Calculated properties

[r²SCAN+rVV10] rhombohedral CsDyS2 (R-3m): B/G ratio = 1.65, longitudinal speed of sound = 4.09 km/s, shear wave velocity = 2.37 km/s, mean sound speed = 2.63 km/s, θ_Debye = 256 K, minimum phonon thermal conductivity = 0.53 W m-1 K-1
[r²SCAN+rVV10] tetragonal Ba3GeS5 (I4/mcm): shear modulus G = 26.4 GPa, E = 66.1 GPa, Poisson ratio = 0.25, ρ_calc = 4.40 g cm⁻³, B = 43.8 GPa, elastic anisotropy index Aᵁ = 0.58; vs expt.: Ba3GeS5 (orthorhombic, Pnma): density = 4.329 g/cm³ (single crystal, calculated from lattice parameters, X-ray)